DFT results

compound	symmetry	case	method	thermoelectric power at 600 K and a carrier density of 1e+18 cm⁻³ [μV/K]	thermoelectric power at 600 K and a carrier density of 1e+19 cm⁻³ [μV/K]	thermoelectric power at 600 K and a carrier density of 1e+20 cm⁻³ [μV/K]	thermoelectric power at 600 K and a carrier density of 1e+21 cm⁻³ [μV/K]
AgMg₂GaSe₄	I4̄2m	holes in the valence band	HSE06 + spin-orbit coupling	707	509	317	149
CaZrSi₂O₇	C2	holes in the valence band	r2SCAN + spin-orbit coupling	796	598	400	206